{"compound": "BiCu2F8", "space_group": "I422", "method": "r2SCAN", "remark": "has imaginary modes", "most negative vibrational frequency of the lattice [cm⁻¹]": -152}
{"compound": "CaSO₄·2H₂O", "space_group": "C2/c", "method": "r2SCAN+rVV10", "remark": "has imaginary modes", "most negative vibrational frequency of the lattice [cm⁻¹]": -103, "maximum phonon wavenumber [cm⁻¹]": 3716, "highest zone-centre LO frequency [cm⁻¹]": 3716}
{"compound": "KAgBr₃", "space_group": "R3̄c", "method": "r2SCAN+rVV10", "remark": "has imaginary modes", "most negative vibrational frequency of the lattice [cm⁻¹]": -50}
{"compound": "SrSb2F12", "space_group": "C2", "method": "r2SCAN+rVV10", "remark": "has imaginary modes", "most negative vibrational frequency of the lattice [cm⁻¹]": -21, "maximum phonon wavenumber [cm⁻¹]": 720, "highest zone-centre LO frequency [cm⁻¹]": 719}
{"compound": "MgMnSnF₆", "space_group": "P312", "method": "r2SCAN+U", "remark": "has imaginary modes", "most negative vibrational frequency of the lattice [cm⁻¹]": -28, "maximum phonon wavenumber [cm⁻¹]": 506, "highest zone-centre LO frequency [cm⁻¹]": 506}
{"compound": "SnP₃O₉", "space_group": "P6̄c2", "method": "r2SCAN", "remark": "has imaginary modes", "most negative vibrational frequency of the lattice [cm⁻¹]": -139}
{"compound": "BaSm₂CoO₅", "space_group": "Immm", "method": "r2SCAN+U", "remark": "has imaginary modes", "most negative vibrational frequency of the lattice [cm⁻¹]": -53, "maximum phonon wavenumber [cm⁻¹]": 774, "highest zone-centre LO frequency [cm⁻¹]": 774}
{"compound": "Cr3SnS8", "space_group": "R-3m", "method": "r2SCAN", "remark": "has imaginary modes", "most negative vibrational frequency of the lattice [cm⁻¹]": -181, "maximum phonon wavenumber [cm⁻¹]": 329}
{"compound": "V7O13", "space_group": "P-1", "method": "r2SCAN+U", "remark": "has imaginary modes", "most negative vibrational frequency of the lattice [cm⁻¹]": -240}
{"compound": "CsNaGeF₆", "space_group": "Pbcm", "method": "r2SCAN", "remark": "has imaginary modes", "most negative vibrational frequency of the lattice [cm⁻¹]": -19, "maximum phonon wavenumber [cm⁻¹]": 648, "highest zone-centre LO frequency [cm⁻¹]": 648}
{"compound": "SrTaO3", "space_group": "P4/mbm", "method": "r2SCAN", "remark": "has imaginary modes", "most negative vibrational frequency of the lattice [cm⁻¹]": -25}
{"compound": "SrV3O8", "space_group": "C2/m", "method": "r2SCAN+U", "remark": "has imaginary modes", "most negative vibrational frequency of the lattice [cm⁻¹]": -58, "maximum phonon wavenumber [cm⁻¹]": 994, "highest zone-centre LO frequency [cm⁻¹]": 985}
{"compound": "AgTa(AsO₄)₂", "space_group": "P3̄m1", "method": "r2SCAN", "remark": "has imaginary modes", "most negative vibrational frequency of the lattice [cm⁻¹]": -87, "maximum phonon wavenumber [cm⁻¹]": 1056}
{"compound": "La₃MoO₇", "space_group": "Cmcm", "method": "r2SCAN+U", "remark": "has imaginary modes", "most negative vibrational frequency of the lattice [cm⁻¹]": -283, "maximum phonon wavenumber [cm⁻¹]": 731}
{"compound": "Ba5Ru2O10", "space_group": "P63/mmc", "method": "r2SCAN", "remark": "has imaginary modes", "most negative vibrational frequency of the lattice [cm⁻¹]": -112, "maximum phonon wavenumber [cm⁻¹]": 736}
{"compound": "Ba₇SiO₄(BO₃)₃Br", "space_group": "P6₃mc", "method": "r2SCAN", "remark": "has imaginary modes", "most negative vibrational frequency of the lattice [cm⁻¹]": -84, "maximum phonon wavenumber [cm⁻¹]": 1317, "highest zone-centre LO frequency [cm⁻¹]": 1317}
{"compound": "NbSe2", "space_group": "P63/mmc", "method": "r2SCAN+rVV10", "remark": "has imaginary modes", "most negative vibrational frequency of the lattice [cm⁻¹]": -83, "maximum phonon wavenumber [cm⁻¹]": 310}
{"compound": "AgPS₃", "space_group": "P4₂/mnm", "method": "r2SCAN+rVV10", "remark": "has imaginary modes", "most negative vibrational frequency of the lattice [cm⁻¹]": -14, "maximum phonon wavenumber [cm⁻¹]": 615, "highest zone-centre LO frequency [cm⁻¹]": 610}
{"compound": "La₂MnSbO₇", "space_group": "Imma", "method": "r2SCAN+U", "remark": "has imaginary modes", "most negative vibrational frequency of the lattice [cm⁻¹]": -159}
{"compound": "RbBa2Bi3O9", "space_group": "P-3m1", "method": "r2SCAN", "remark": "has imaginary modes", "most negative vibrational frequency of the lattice [cm⁻¹]": -51}
{"compound": "Sc₂V₂O₇", "space_group": "Fd3̄m", "method": "r2SCAN+U", "remark": "has imaginary modes", "most negative vibrational frequency of the lattice [cm⁻¹]": -77, "maximum phonon wavenumber [cm⁻¹]": 834}
{"compound": "Ca₃MgO₄", "space_group": "Pmmm", "method": "r2SCAN", "remark": "has imaginary modes", "most negative vibrational frequency of the lattice [cm⁻¹]": -104, "maximum phonon wavenumber [cm⁻¹]": 614, "highest zone-centre LO frequency [cm⁻¹]": 614}
{"compound": "Ba2Al2O5", "space_group": "Imma", "method": "r2SCAN", "remark": "has imaginary modes", "most negative vibrational frequency of the lattice [cm⁻¹]": -87, "maximum phonon wavenumber [cm⁻¹]": 939, "highest zone-centre LO frequency [cm⁻¹]": 939}
{"compound": "beta-lithium nitride", "method": "r2SCAN", "remark": "has imaginary modes", "most negative vibrational frequency of the lattice [cm⁻¹]": -67, "maximum phonon wavenumber [cm⁻¹]": 706, "highest zone-centre LO frequency [cm⁻¹]": 654}
{"compound": "CuRuF₅", "space_group": "Imm2", "method": "r2SCAN", "remark": "has imaginary modes", "most negative vibrational frequency of the lattice [cm⁻¹]": -126}
{"compound": "manganese hexafluorozirconate (MnZrF₆)", "space_group": "C2/m", "method": "r2SCAN+U+rVV10", "remark": "has imaginary modes", "most negative vibrational frequency of the lattice [cm⁻¹]": -23, "maximum phonon wavenumber [cm⁻¹]": 669, "highest zone-centre LO frequency [cm⁻¹]": 669}
{"compound": "SrLaAgSe₃", "space_group": "Cmcm", "method": "r2SCAN+rVV10", "remark": "has imaginary modes", "most negative vibrational frequency of the lattice [cm⁻¹]": -23, "maximum phonon wavenumber [cm⁻¹]": 201, "highest zone-centre LO frequency [cm⁻¹]": 201}
{"compound": "BiAlSe3", "space_group": "Ama2", "method": "r2SCAN+rVV10", "remark": "has imaginary modes", "most negative vibrational frequency of the lattice [cm⁻¹]": -11, "maximum phonon wavenumber [cm⁻¹]": 426, "highest zone-centre LO frequency [cm⁻¹]": 426}
{"compound": "silicon diselenide (SiSe₂)", "space_group": "I4/mcm", "method": "r2SCAN+rVV10", "remark": "has imaginary modes", "most negative vibrational frequency of the lattice [cm⁻¹]": -10, "maximum phonon wavenumber [cm⁻¹]": 522}